DFT (r2SCAN) run on BiMg2InO6 (space group R3, #146) finished: one-dimensional root-mean-square displacement of oxygen at 0 K = 5.3 pm, one-dimensional root-mean-square displacement of oxygen at 300 K = 7.3 pm, one-dimensional root-mean-square displacement of magnesium at 0 K = 4.9 pm, one-dimensional root-mean-square displacement of magnesium at 300 K = 7.2 pm, one-dimensional root-mean-square displacement of indium at 0 K = 3.2 pm, one-dimensional root-mean-square displacement of indium at 300 K = 6.3 pm
DFT (r2SCAN) run on AgCd2InS4 (space group I-42m, #121) finished: one-dimensional root-mean-square displacement of sulfur at 0 K = 5.4 pm, one-dimensional root-mean-square displacement of sulfur at 300 K = 12.4 pm, one-dimensional root-mean-square displacement of silver at 0 K = 5.7 pm, one-dimensional root-mean-square displacement of silver at 300 K = 18.4 pm, one-dimensional root-mean-square displacement of cadmium at 0 K = 4.8 pm, one-dimensional root-mean-square displacement of cadmium at 300 K = 13.9 pm
DFT (r2SCAN) run on GeTe (space group Pnma, #62) finished: one-dimensional root-mean-square displacement of germanium at 0 K = 5.1 pm, one-dimensional root-mean-square displacement of germanium at 300 K = 14.0 pm, one-dimensional root-mean-square displacement of tellurium at 0 K = 4.3 pm, one-dimensional root-mean-square displacement of tellurium at 300 K = 13.0 pm
DFT (r2SCAN) run on ordered Mg0.125Cd0.875Te (space group F-43m, #216) finished: one-dimensional root-mean-square displacement of magnesium at 0 K = 6.3 pm, one-dimensional root-mean-square displacement of magnesium at 300 K = 14.1 pm, one-dimensional root-mean-square displacement of cadmium at 0 K = 4.8 pm, one-dimensional root-mean-square displacement of cadmium at 300 K = 15.0 pm, one-dimensional root-mean-square displacement of tellurium at 0 K = 4.3 pm, one-dimensional root-mean-square displacement of tellurium at 300 K = 12.9 pm
DFT (r2SCAN) run on high-temperature clinoenstatite (MgSiO3) finished: one-dimensional root-mean-square displacement of oxygen at 0 K = 5.4 pm, one-dimensional root-mean-square displacement of oxygen at 300 K = 7.9 pm, one-dimensional root-mean-square displacement of magnesium at 0 K = 5.0 pm, one-dimensional root-mean-square displacement of magnesium at 300 K = 7.4 pm, one-dimensional root-mean-square displacement of silicon at 0 K = 4.0 pm, one-dimensional root-mean-square displacement of silicon at 300 K = 6.2 pm
DFT (r2SCAN) run on Li2In2SiS6 (space group Cc, #9) finished: one-dimensional root-mean-square displacement of indium at 0 K = 4.3 pm, one-dimensional root-mean-square displacement of indium at 300 K = 11.7 pm
DFT (r2SCAN) run on Ruddlesden-Popper Sr2TiO4 finished: one-dimensional root-mean-square displacement of oxygen at 0 K = 6.0 pm, one-dimensional root-mean-square displacement of oxygen at 300 K = 8.8 pm, one-dimensional root-mean-square displacement of titanium at 0 K = 3.7 pm, one-dimensional root-mean-square displacement of titanium at 300 K = 6.2 pm, one-dimensional root-mean-square displacement of strontium at 0 K = 4.0 pm, one-dimensional root-mean-square displacement of strontium at 300 K = 7.9 pm
DFT (r2SCAN) run on CuAu-type In0.5Ga0.5P finished: one-dimensional root-mean-square displacement of phosphorus at 0 K = 4.8 pm, one-dimensional root-mean-square displacement of phosphorus at 300 K = 8.6 pm, one-dimensional root-mean-square displacement of gallium at 0 K = 4.3 pm, one-dimensional root-mean-square displacement of gallium at 300 K = 9.0 pm, one-dimensional root-mean-square displacement of indium at 0 K = 3.9 pm, one-dimensional root-mean-square displacement of indium at 300 K = 9.3 pm
DFT (r2SCAN) run on NiAs-type BaO (space group P63/mmc, #194) finished: one-dimensional root-mean-square displacement of oxygen at 0 K = 7.1 pm, one-dimensional root-mean-square displacement of oxygen at 300 K = 12.1 pm, one-dimensional root-mean-square displacement of barium at 0 K = 3.8 pm, one-dimensional root-mean-square displacement of barium at 300 K = 9.5 pm